Computed values

monoclinic HgRaF4 [C2/c]; r²SCAN; field gradient Vzz (Ra) 3.60 ×10²¹ V/m²; field gradient's asymmetry (Ra) 0.37
pyrochlore Ru2Cd2O7; r2SCAN and HSE06; strongest infrared line 528 cm-1; strongest infrared line's intensity 12886 km/mol; total infrared intensity 27968 km/mol; highest polar longitudinal frequency 762 cm-1
trigonal PrLi3Sb2 [P-3m1], free carriers (electrons); r2SCAN + SOC (remark: The undoped crystal's own electrons and holes change the coefficient by 10 μV/K or more up to 10²⁰ per cm³ at 300 K, up to 10²⁰ at 600 K and up to 10²⁰ at 900 K, and the second set's often at heavier doping and lower temperature too. Those values hang on the overlap, and on giving electrons and holes the same relaxation time. r2SCAN can close a real gap. In the DFT code and without spin-orbit coupling, HSE06 gives these bands a gap of 0.07 eV); Seebeck coefficient at 900 K (doping 1e+18 per cm³) -32 μV/K; Seebeck coefficient at 900 K (doping 1e+19 per cm³) -38 μV/K; Seebeck coefficient at 900 K (doping 1e+20 per cm³) -89 μV/K; Seebeck coefficient at 900 K (doping 1e+21 per cm³) -100 μV/K
tetragonal Cr2Y2O7 [I41/a]; r2SCAN+U; mean electron mass 3.50 m_e